Simulation summary

DFT-r2SCAN predicts that CoPTe (#61) has a mass density of 7.15 g/cm³, a formation energy ΔEcp relative to the most competing phases of 56 meV atom⁻¹ and an E_coh of 3.74 eV atom⁻¹.
r²SCAN+rVV10 predicts that CuGa4As3Te2 (#119) has a mass density of 5.64 g/cm³, a formation energy ΔEcp relative to the most competing phases of 15 meV atom⁻¹ and an E_coh of 3.41 eV atom⁻¹.
DFT-r2SCAN gives NaGe2N3 (#36) a mass density of 4.78 g/cm³, a formation energy ΔEcp relative to the most competing phases of -124 meV atom⁻¹ and an E_coh of 4.21 eV atom⁻¹.
DFT-r2SCAN predicts that MgMn3CoNi3 (P4/nmm) has a mass density of 7.11 g/cm³, a formation energy ΔEcp relative to the most competing phases of 21 meV atom⁻¹, an E_coh of 3.99 eV atom⁻¹ and a density of states at the Fermi level of 0.17 per eV per atom.
DFT-r2SCAN gives In6SnBi (P4/mmm) (remark: elastically unstable) a mass density of 7.67 g/cm³.
DFT-r2SCAN predicts that orthorhombic BaVS3 (#36) (remark: elastically unstable) has a mass density of 4.05 g/cm³. Experiment gives BaVS3 (hexagonal, P63/mmc) a density of 4.28 g/cm³ (X-ray diffraction).
DFT-r2SCAN predicts that Ni6GeS2 (#107) has a mass density of 7.36 g/cm³.
DFT-r2SCAN predicts that Sc5PdZn4 (#123) has a mass density of 5.367 g/cm³, a mean nearest-neighbor separation of 2.870 Å, an a-axis lattice constant of 3.329 Å, a c of 16.55 Å and a mean Zn-site bond distance (CN = 12) of 3.029 Å.